First-principles data

| crystal | symmetry | functional | largest harvesting figure [GPa] |
|---|---|---|---|
| HgAsP | R3m, rhombohedral | r²SCAN+rVV10 and r²SCAN | 0.24 |
| CaBi2ZrO6 | R3 | DFT-r2SCAN | 77.4 |